## Pd₆AgBi (space group No. 123)
SOGGA results
density of states within about 0.4 eV of the Fermi energy: 0.771 states/eV per atom

## Sc₆ZnTe₂ (space group No. 189)
HSE06 hybrid DFT results
density of states within about 0.4 eV of the Fermi energy: 0.748 states/eV per atom

## L12 TaRh3 (space group Pm-3m), W substituting for Rh, 1 in 24
HSE06 hybrid DFT results
density of states within about 0.4 eV of the Fermi energy: 0.367 states/eV per atom

## Hf₅Zn (space group No. 65), Mo replacing Hf (site 1 of 3), substituted fraction x = 1/30
r2SCAN meta-GGA results
density of states within about 0.4 eV of the Fermi energy: 0.930 states/eV per atom

## Ti₄Bi₂Sb₅As (space group No. 38), biaxially strained by +2.4% in the (010) plane, cell otherwise fixed
GGA-PBEsol results
density of states within about 0.4 eV of the Fermi energy: 0.497 states/eV per atom
strain energy per atom: 16.33 meV/atom
average in-plane normal stress (+ tensile, − compressive): 4.829 GPa

## WHfS2Te2 (space group P-3m1), at 3 GPa
r2SCAN+D3(BJ) results
density of states within about 0.4 eV of the Fermi energy: 0.428 states/eV per atom

## orthorhombic PtSi (space group No. 62), Mg replacing Si, substituted fraction x = 1/16
HSE06 hybrid DFT results
density of states within about 0.4 eV of the Fermi energy: 0.183 states/eV per atom

## PdNiGe (space group No. 129)
AM05 results
density of states within about 0.4 eV of the Fermi energy: 0.229 states/eV per atom

## InCr₃VTe₈ (space group No. 160)
r2SCAN meta-GGA results
density of states within about 0.4 eV of the Fermi energy: 0.314 states/eV per atom
spin polarization near the Fermi level: 74.78 %
largest local magnetic moment (spin contribution): 3.257 Bohr magnetons

## Nb₂VAu₂ (space group No. 139), neutral antisite Nb on the vanadium sublattice, 25-atom supercell
GGA-PBEsol results
density of states within about 0.4 eV of the Fermi energy: 0.700 states/eV per atom

## Pt₁₃Ag₃ (space group No. 38), Au replacing Ag (next to 1 Ag and 11 Pt), substituted fraction x = 1/6
GGA-PBEsol results
density of states within about 0.4 eV of the Fermi energy: 1.241 states/eV per atom

## TaWS4 (space group Pmmn)
r2SCAN+D3(BJ)+SOC results
density of states within about 0.4 eV of the Fermi energy: 0.385 states/eV per atom

## Ca₂Rh₄Sn₃Sb (space group No. 115)
rSCAN results
density of states within about 0.4 eV of the Fermi energy: 0.480 states/eV per atom

## Cr₂GaC (space group No. 12)
GGA-PBEsol results
density of states within about 0.4 eV of the Fermi energy: 0.912 states/eV per atom
spin polarization near the Fermi level: 2.18 %
highest phonon frequency at q = 0 for the cell used in the calculation: 730.4 cm^-1
largest local magnetic moment (spin contribution): 0.654 Bohr magnetons

## Nb3W5Mo8 (space group Cmmm), Zr substituting for Nb (site 1 of 2), 16.7% Zr
GGA-PBEsol results
density of states within about 0.4 eV of the Fermi energy: 0.542 states/eV per atom

## AlIn₅N₅As (space group No. 187)
vdW-DF-C09 results
density of states within about 0.4 eV of the Fermi energy: 0.156 states/eV per atom

## Sc5As2Se2 (space group Cmce), Y substituting for Sc (next to 4 As and 2 Se), 1 in 20
rev-vdW-DF2 results
density of states within about 0.4 eV of the Fermi energy: 0.791 states/eV per atom

## FePt₄ (space group No. 87)
r2SCAN meta-GGA results
density of states within about 0.4 eV of the Fermi energy: 0.950 states/eV per atom
spin polarization near the Fermi level: -30.10 %
isotropic shear modulus μ (Hill approximation): 76.79 GPa
Young's modulus (Voigt–Reuss–Hill average): 208.7 GPa
elastic stiffness c11: 339.2 GPa
elastic stiffness c12: 193.2 GPa

## MgScNi₄ (space group No. 216), neutral antisite Sc on the Ni sublattice, 24-atom supercell
N12-SX results
density of states within about 0.4 eV of the Fermi energy: 0.403 states/eV per atom

## IrRh3 (space group Pm-3m), Co substituting for Rh, 1 in 24
GGA-PBEsol results
density of states within about 0.4 eV of the Fermi energy: 1.249 states/eV per atom
spin polarization near the Fermi level: -0.08 %
total magnetic moment per cell: 1.743 Bohr magnetons
largest local magnetic moment (spin contribution): 1.540 Bohr magnetons

## Cu₃SbS₄ (space group No. 31), Ti replacing Sb, substituted fraction x = 1/4
r2SCAN+SOC results
density of states within about 0.4 eV of the Fermi energy: 0.359 states/eV per atom

## Ta2W3C5 (space group P-6m2)
GGA-PBEsol results
density of states within about 0.4 eV of the Fermi energy: 0.412 states/eV per atom
isotropic shear modulus μ (Hill approximation): 225.0 GPa
Young's modulus (Voigt–Reuss–Hill average): 559.8 GPa
elastic stiffness c11: 634.5 GPa
elastic stiffness c12: 233.1 GPa
elastic stiffness c13: 165.6 GPa

## Mg₂YAg (space group No. 216)
HSE12s results
density of states within about 0.4 eV of the Fermi energy: 0.516 states/eV per atom

## Y10CP (space group R-3m), 2 + 2 superlattice
r2SCAN meta-GGA results
density of states within about 0.4 eV of the Fermi energy: 1.206 states/eV per atom

## La₂PdNi₃As₄ (space group No. 115), neutral antisite As on the Ni sublattice (4-fold site), 30-atom supercell
HISS results
density of states within about 0.4 eV of the Fermi energy: 0.271 states/eV per atom

## Ti3GeN (space group Cmcm), neutral C interstitial, 30-atom cell
r2SCAN+D3(BJ) results
density of states within about 0.4 eV of the Fermi energy: 0.488 states/eV per atom

## Zr₅S₂Se₄Te₄ (space group No. 156), constrained to the Pt₅S₂Se₄Te₄ lattice
HSE06+D3(BJ) results
density of states within about 0.4 eV of the Fermi energy: 0.185 states/eV per atom

## GeSn₂ (space group No. 156)
SCAN+rVV10 results
density of states within about 0.4 eV of the Fermi energy: 0.144 states/eV per atom

## ZrRuSb (space group No. 216), Pb replacing Sb, substituted fraction x = 1/8
r2SCAN meta-GGA results
density of states within about 0.4 eV of the Fermi energy: 1.060 states/eV per atom

## Al₂Ga₂N₂PAs (space group No. 6)
WC results
density of states within about 0.4 eV of the Fermi energy: 0.094 states/eV per atom

## Pb₂Sn₃HgTe₆ (space group No. 2), neutral vacancy on the Sn sublattice (site 1 of 2), 36-atom supercell
GGA-PBEsol results
density of states within about 0.4 eV of the Fermi energy: 0.356 states/eV per atom

## Hf₅Al₄ (space group No. 193)
r2SCAN+D3(BJ)-ATM results
density of states within about 0.4 eV of the Fermi energy: 0.728 states/eV per atom